Calculated properties

Formula  Symmetry  Functional  Result
Pt  -  r2SCAN+rVV10  volume of the unit cell (4 atoms) 60.44 Å³
CoLiCl$_{2}$  #166  r2SCAN+rVV10  unit cell volume (hexagonal axes, 12 atoms) 190.6 Å³
Ga$_{2}$NAs  #160  PBE  unit cell volume (hexagonal axes, Z = 3) 211.2 Å³
InZnNiSb  #156  SevenNet-0 (machine-learned potential)  unit cell volume (4 atoms) 78.55 Å³
Ti$_{2}$SrCaO$_{6}$  #99  MACE-MPA-0 (machine-learned potential)  conventional cell volume 121.8 Å³; number of formula units Z 1; volume per atom 12.18 Å³
YZnTl  P63mc  PBE  cell volume V 140.6 Å³; number of atoms in the cell 6
PtNi3Si4  R3  PBE  conventional cell volume (hexagonal axes) 299.4 Å³; number of atoms in the cell 24
Al$_{2}$Ga$_{2}$Rh$_{3}$  #166  r2SCAN  unit cell volume (hexagonal axes, Z = 3) 308.4 Å³
Sr2Au5Zn5  Pmmm  r2SCAN  cell volume V 236.6 Å³; number of atoms in the cell 12
Ni$_{2}$In$_{2}$Te  #187  PET-OMat-S (machine-learned potential)  cell volume V 103.0 Å³; number of atoms in the cell 5
Li6CdTe4  Fd-3m  r2SCAN+rVV10  unit cell volume (88 atoms) 2284 Å³
Sn3CGe2  P3m1  PET-OMat-S (machine-learned potential)  volume of the conventional unit cell (Z = 1) 151.9 Å³
NiPdGe$_{2}$  #26  PBEsol  conventional cell volume 115.8 Å³; number of atoms in the cell 8
ZnHgGeTe$_{4}$  #82  r2SCAN+rVV10  unit cell volume 436.5 Å³; number of formula units Z 2
calcite-type CdCO$_{3}$  -  CHGNet 0.3.0 (machine-learned potential)  cell volume (hexagonal axes) 362.9 Å³; number of atoms in the cell 30; volume per atom 12.10 Å³
In$_{2}$PtLu$_{6}$  #189  r2SCAN  cell volume 233.5 Å³; number of atoms in the cell 9
Ti$_{2}$Ba$_{2}$O$_{5}$  #123  r2SCAN  unit cell volume 129.3 Å³; number of formula units Z 1; volume per atom 14.37 Å³
MgSc2SnN4  I-42m  LDA  conventional cell volume 220.0 Å³; number of formula units Z 2; volume per atom 13.75 Å³
Ca$_{6}$PS$_{4}$  #63  r2SCAN  volume of the conventional unit cell 1075 Å³; number of atoms in the cell 44
NiCu$_{11}$Hf$_{4}$  #8  PET-OMat-S (machine-learned potential)  unit-cell volume 449.2 Å³; number of atoms in the cell 32
K2CdZnF6  Fm-3m  r2SCAN  volume of the conventional unit cell 597.2 Å³; number of formula units Z 4
YFeGe2O7  C2/m  r2SCAN+U  cell volume V 545.2 Å³; number of atoms in the cell 44
Ga$_{2}$Ba$_{3}$O$_{6}$  #139  r2SCAN  unit cell volume 339.7 Å³; number of atoms in the cell 22
V$_{2}$Te  #129  rVV10  unit-cell volume (6 atoms) 112.9 Å³